First-principles data

delafossite AlCuO2 (space group R-3m, rhombohedral) / LDA / unit cell volume (hexagonal axes): 115.5 Å³ / number of atoms in the cell: 12 / volume per atom: 9.628 Å³
MoWSSe3 (space group P3m1, trigonal) / r²SCAN+D3(BJ) / unit-cell volume: 118.8 Å³ / number of formula units Z: 1
La2InCuSi2 (space group P-6m2) / vdW-DF3-opt2 / conventional cell volume: 139.0 Å³ / number of formula units Z: 1
FeLa (space group Cmcm, orthorhombic) / MACE-MPA-0 (machine-learned potential) / conventional cell volume: 192.4 Å³ / number of atoms in the cell: 8 / volume per atom: 24.05 Å³
PdNa2C2 (space group P-3m1, trigonal) / PBEsol / cell volume V: 89.72 Å³ / number of formula units Z: 1
Au4Sc (space group I4/m, tetragonal) / LDA / unit cell volume (Z = 2): 169.4 Å³
WZr3 (space group Immm, orthorhombic) / vdW-DF-C09 / volume of the unit cell (Z = 2): 162.6 Å³
PbAgLi2F8 (space group Cmmm, orthorhombic) / r2SCAN / volume of the unit cell: 304.3 Å³ / number of formula units Z: 2